We ran r²SCAN+rVV10 on Ta2GaC (0001) [P6_3/mmc] deposited on MgO (100) [Fm-3m] (remark: this method failed a lab check: work of separation) and found that its separation work is 0.893 J/m^2. When Fm-3m Mg2Sn(111) on Pnma PbBi2S4(001) is calculated with r²SCAN+rVV10, the separation work is 0.707 J/m^2, the closest atomic contact across the interface is 2.46 Å and the potential step due to the interface dipole is -1.33 eV. When NiB (111) [Cmcm] deposited on YTaO4 (010) [P2/c] is calculated with r²SCAN+rVV10 (remark: this method failed a lab check: work of separation), the separation work is 0.73 J/m^2. We ran r²SCAN+rVV10 on Sn (110) [I4_1/amd] deposited on ThP (100) [Fm-3m] and found that its separation work is 1.20 J/m^2, its closest atomic contact across the interface is 3.27 Å and its V_CPD is 1.63 eV. When WO3 (001) [P4/nmm] deposited on HfO2 (110) [Fm-3m] is calculated with r²SCAN+rVV10, the separation work is 0.598 J/m^2, the closest atomic contact across the interface is 2.23 Å and the potential step due to the interface dipole is 0.803 eV. When KH (110) [Fm-3m] deposited on AlGaN2 (100) [Pmc2_1] [wurtzite (11-20)] is calculated with r²SCAN+rVV10, the separation work is 1.29 J/m^2, the closest atomic contact across the interface is 1.65 Å and the potential step due to the interface dipole is -2.92 eV. When NiAl (110) in contact with VN (001) (rock salt type) is calculated with r²SCAN+rVV10, the ideal work of separation (W_sep) is 1.86 J/m^2, the W_adh (upper limit 2 × metal surface energy) is 1.86 J/m^2, the Young's contact angle is 94.0 degrees and the film–substrate separation is 2.23 Å. We ran r²SCAN+rVV10 on Cmc21 MoP2(010) on P43212 ZnP2(001) (remark: this method failed a lab check: work of separation) and found that its separation work is 1.00 J/m^2. We ran r²SCAN+rVV10 on La2O3 (01-11) [P-3m1] deposited on Sb2Te3 (0001) [R-3m] and found that its separation work is 0.36 J/m^2, its closest atomic contact across the interface is 3.07 Å and its potential step due to the interface dipole is -0.30 eV. We ran r²SCAN+rVV10 on PdSe (001) [P4_2/mbc] deposited on MgSiAs2 (001) [I-42d] and found that its separation work is 1.49 J/m^2, its closest atomic contact across the interface is 2.30 Å and its potential step due to the interface dipole is 0.25 eV. When PdF4 (110) [Fdd2] deposited on InGaN2 (010) [Pmc2_1] [wurtzite (10-10)] is calculated with r²SCAN+rVV10, the separation work is 1.91 J/m^2, the closest atomic contact across the interface is 1.50 Å and the potential step due to the interface dipole is 3.79 eV. We ran r²SCAN+rVV10 on MnO2 (110) [P4_2/mnm] deposited on AgGaSe2 (101) [I-42d] and found that its separation work is 1.09 J/m^2, its closest atomic contact across the interface is 1.88 Å and its potential step due to the interface dipole is 1.27 eV.